compound	symmetry	functional	calculated direct gap E_g,dir [eV]
Al5PAs4	R3m	HISS	3.317